Task: estimate the r²SCAN+rVV10 result for C12H28N4O2P2 in P-1, triclinic.
Answer: distance to the next valence band 0.14 eV

Q: What does r²SCAN+rVV10 give for CsHo3Te5 in Pnma, orthorhombic?
A: The distance to the next valence band is 0.00 eV.

Task: estimate the DFT (r2SCAN) result for double perovskite Ca2LaNbO6.
Answer: distance to the next valence band 0.00 eV

Task: estimate the DFT (r2SCAN) result for Y2Zr2O7 in P21, monoclinic.
Answer: distance to the next valence band 0.00 eV